First-principles data

[r²SCAN] orthorhombic Mg3Au2Al (Immm): unit cell volume (12 atoms) = 229.4 Å³
[HSE06] tetragonal Cu2ZnBr4 (P-42m): unit cell volume (Z = 1) = 184.7 Å³, volume per atom = 26.38 Å³
[r2SCAN+rVV10] rhombohedral PrClF2 (R-3m): unit cell volume (hexagonal axes) = 434.9 Å³, number of atoms in the cell = 24, volume per atom = 18.12 Å³
[r2SCAN+D3(BJ)] monoclinic SnIBr2 (C2/m): unit cell volume = 686.6 Å³, number of atoms in the cell = 16
[MS2] cubic Au2HfAl (Fm-3m): unit cell volume = 278.1 Å³, number of formula units Z = 4, volume per atom = 17.38 Å³
[PBE+D3(BJ)] W2Se3Te (C2/m): unit cell volume (24 atoms) = 503.7 Å³
[r²SCAN] BeZnGe2As4 (I-4): unit cell volume = 338.0 Å³, number of atoms in the cell = 16, volume per atom = 21.12 Å³
[r²SCAN] cubic KLaTaMoO6 (F-43m): unit cell volume = 519.2 Å³, number of formula units Z = 4
[r²SCAN] rhombohedral Mg2PH (R-3m): unit cell volume (hexagonal axes) = 244.7 Å³, number of formula units Z = 3
[r²SCAN] KBa2Os3O12 (R-3m): unit cell volume (hexagonal axes) = 765.2 Å³, number of atoms in the cell = 54
[optB88-vdW] orthorhombic Ti2TaNbO8 (Immm): unit cell volume = 271.7 Å³, number of atoms in the cell = 24
[SevenNet-l3i5+D3(BJ) (machine-learned potential)] orthorhombic BaSrCa2Ge2 (Pmn21): unit cell volume = 372.6 Å³, number of formula units Z = 2
[PBEsol] InGa2Al3As6 (Cm): unit cell volume (Z = 2) = 565.8 Å³, volume per atom = 23.58 Å³
[r²SCAN] tetragonal Au4MnTe4 (I-42m): unit cell volume = 496.5 Å³, number of formula units Z = 2
[r2SCAN+rVV10+SOC] triclinic C10H14O4Pd (P-1): unit cell volume (29 atoms) = 255.6 Å³
[r²SCAN] monoclinic Pd4BiSb (C2/m): unit cell volume (Z = 2) = 215.3 Å³, volume per atom = 17.94 Å³
[r²SCAN] monoclinic Ra11Sb4Se5 (C2/m): unit cell volume (40 atoms) = 1845 Å³, volume per atom = 46.13 Å³
[r²SCAN] HgCd3SSe3 (Cm): unit cell volume = 449.8 Å³, number of formula units Z = 2
[r²SCAN] Sc2CS (P63/mmc): unit cell volume (Z = 2) = 122.8 Å³
[rev-vdW-DF2] monoclinic SnBi4S7 (Cm): unit cell volume = 621.7 Å³, number of atoms in the cell = 24, volume per atom = 25.91 Å³
[r2SCAN+D3(BJ)] trigonal Mo2S3Se (P3m1): unit cell volume = 110.8 Å³, number of atoms in the cell = 6
[r²SCAN] tetragonal Ba2In4Ga3Bi (P-4m2): unit cell volume (10 atoms) = 285.6 Å³
[PBEsol] rhombohedral Ir2AgCu4 (R3m): unit cell volume (hexagonal axes) = 274.5 Å³, number of atoms in the cell = 21, volume per atom = 13.07 Å³
[GFN1-xTB (tight binding)] trigonal MoSSe (P-3m1) (remark: doubtful: it relaxed to a cell whose proportions differ from the given one's by over 8%): unit cell volume (Z = 2) = 114.7 Å³